r²SCAN gives monoclinic Co32Si15B [Cm] a unit cell volume (96 atoms) of 995.5 Å³ and a volume per atom of 10.37 Å³.

r²SCAN gives Mg2SbBO6 [Pnma] a unit cell volume of 396.0 Å³ and a number of atoms in the cell of 40.

r²SCAN gives monoclinic Ba3Sr6In [P2_1/m] a unit cell volume (Z = 2) of 1101 Å³ and a volume per atom of 55.07 Å³.

r²SCAN predicts that BeB2 [P-3m1] has a conventional cell volume (Z = 2) of 43.80 Å³.

GGA-PBE gives tetragonal FeIr2Ni [P4/mmm] (remark: not the ground state) a volume of the unit cell (Z = 1) of 51.95 Å³.

r²SCAN predicts that rhombohedral KMg2Zn2Bi3 [R-3m] has a cell volume (hexagonal axes) of 723.6 Å³ and a number of formula units Z of 3.

GGA-PBE gives K5IO6 [Cm] a unit cell volume (Z = 2) of 434.9 Å³ and a volume per atom of 18.12 Å³.

r²SCAN gives W4Mo2Ir3Ag3 [Pm] a unit cell volume (12 atoms) of 185.4 Å³.

PET-OMat-S (machine-learned potential) gives tetragonal TaTiWMo5 [I4mm] a volume of the unit cell (Z = 2) of 256.9 Å³.

r²SCAN gives orthorhombic Cu2GeSeTe2 [Imm2] a volume of the conventional unit cell (12 atoms) of 300.2 Å³.

r²SCAN predicts that ZrFe2Co4P4 [Amm2] has a conventional cell volume of 250.1 Å³, a number of formula units Z of 2 and a volume per atom of 11.37 Å³.

r²SCAN predicts that In3GaN4 [P-43m] has a unit cell volume of 116.0 Å³ and a number of formula units Z of 1.

r²SCAN predicts that tetragonal Pb2HfSnO6 [I4mm] has a unit-cell volume (Z = 2) of 278.6 Å³ and a volume per atom of 13.93 Å³.

LAK predicts that rhombohedral KSbF6 [R-3] has a unit cell volume (hexagonal axes, 24 atoms) of 335.4 Å³.

BEEF-vdW predicts that tetragonal SrAs4O6Br2 [I4/mmm] has a conventional cell volume (Z = 2) of 452.1 Å³.

r²SCAN predicts that rhombohedral Sc4Cu2ZnAl [R-3m] has a unit cell volume (hexagonal axes) of 433.3 Å³ and a number of formula units Z of 3.